First-principles data

[r²SCAN] Co3 Ga2 Mn1 (space group #65): volume of the unit cell = 141.4 Å³, number of formula units Z = 2
[Stillinger-Weber (force field)] ordered Cd0.25Hg0.5Zn0.25Te0.5S0.5 (space group #38): cell volume V = 442.1 Å³, number of atoms in the cell = 16
[SCAN+rVV10] Al2 O11 Si3 Sn1 (space group #1): unit cell volume (Z = 1) = 223.8 Å³, volume per atom = 13.16 Å³
[r²SCAN] Sr2CaGa3Ge3H3 (space group R3): unit cell volume (hexagonal axes, Z = 3) = 670.4 Å³
[MACE-MPA-0 (machine-learned potential)] A-type yttrium oxide: volume of the unit cell (Z = 1) = 69.32 Å³
[r2SCAN+D3(BJ)] Ca1 La2 Zn3 (space group #123): volume of the unit cell = 151.4 Å³, number of formula units Z = 1, volume per atom = 25.24 Å³
[r2SCAN+rVV10] Cs2 Ge1 Hg1 Te4 (space group #121): conventional cell volume (16 atoms) = 604.6 Å³, volume per atom = 37.79 Å³
[PBEsol] zirconium monosilicide (space group #63): volume of the conventional unit cell (8 atoms) = 160.4 Å³
[PET-OMat-S (machine-learned potential)] Ca3Ag (space group Pm-3m): unit cell volume (Z = 1) = 130.8 Å³, volume per atom = 32.70 Å³
[r²SCAN] Al3 C4 Hf2 (space group #194): unit cell volume = 211.1 Å³, number of atoms in the cell = 18
[PET-MAD-S 1.6 (machine-learned potential)] Ge1 Hg1 O3 (space group #155): volume of the unit cell (hexagonal axes, 30 atoms) = 350.6 Å³
[r²SCAN] sursassite Mn2Al3Si3O11(OH)3: conventional cell volume = 454.5 Å³, number of formula units Z = 2
[r²SCAN] Au1 Ca4 (space group #12): conventional cell volume (Z = 4) = 699.8 Å³
[rev-vdW-DF2] Ge1 Mg1 O2 (space group #8): volume of the conventional unit cell (16 atoms) = 194.4 Å³, volume per atom = 12.15 Å³
[PBEsol] In2 Mg1 N4 Ti1 (space group #187): volume of the conventional unit cell = 105.0 Å³, number of atoms in the cell = 8, volume per atom = 13.13 Å³
[LDA] IrS2 (space group P42/mnm): conventional cell volume = 102.7 Å³, number of formula units Z = 2, volume per atom = 17.12 Å³
[PBEsol] Sn4CdS5 (space group I-4m2): unit cell volume = 600.1 Å³, number of formula units Z = 2, volume per atom = 30.01 Å³
[MACE-MPA-0 (machine-learned potential)] niobium arsenide (space group #109): volume of the unit cell (8 atoms) = 139.6 Å³
[PET-MAD-S 1.6 (machine-learned potential)] lithium ozonide (space group #44): unit cell volume = 75.03 Å³, number of formula units Z = 2
[r²SCAN] SrTcF6 (space group R-3m): unit cell volume (hexagonal axes, Z = 3) = 321.6 Å³, volume per atom = 13.40 Å³
[CHGNet 0.3.0+D3(BJ) (machine-learned potential)] copper selenite (space group #2) (remark: not the ground state): cell volume (10 atoms) = 137.3 Å³, volume per atom = 13.73 Å³
[r²SCAN] La4PtCu3 (space group Pm): unit cell volume (8 atoms) = 199.8 Å³, volume per atom = 24.98 Å³
[r²SCAN] potassium tetrafluorogallate (space group #62): volume of the conventional unit cell = 694.6 Å³, number of atoms in the cell = 48
[PBEsol] Ga2 In1 N12 Sc8 Y1 (space group #12): volume of the conventional unit cell = 543.7 Å³, number of formula units Z = 2
[optPBE-vdW] CdHg3Te4 (space group I-42m): cell volume V (16 atoms) = 595.7 Å³
[Stillinger-Weber (force field)] ordered CdSe0.25Te0.75 (space group #156): unit cell volume = 258.7 Å³, number of atoms in the cell = 8
[r²SCAN] MgAg2SnTe3Se (space group Ama2): cell volume V (32 atoms) = 1023 Å³
[r2SCAN+rVV10] Li24 O29 Zr6 (space group #8): volume of the unit cell = 1106 Å³, number of formula units Z = 2
[r²SCAN] L10 TiGa (space group P4/mmm): volume of the unit cell (2 atoms) = 30.86 Å³
[r2SCAN+D3(BJ)-ATM] N5 Ta2 V3 (space group #187): conventional cell volume = 94.31 Å³, number of formula units Z = 1
[HSE06] Sn1 Ti3 (space group #63): unit cell volume (Z = 4) = 281.6 Å³
[BEEF-vdW] yttrium dicarbide (space group #65) (remark: doubtful: the cells may differ in a second way, such as a distortion that only some of them made, so their differences needn't come from the stated change): unit cell volume = 66.57 Å³, number of atoms in the cell = 6